Simulation summary

Au2B2SeS3 in C2, electrons; r2SCAN with spin–orbit coupling; S (900 K, doping 1e+18 cm⁻³): -559 μV/K; S (900 K, doping 1e+19 cm⁻³): -367 μV/K; S (900 K, doping 1e+20 cm⁻³): -219 μV/K; S (900 K, doping 1e+21 cm⁻³): -137 μV/K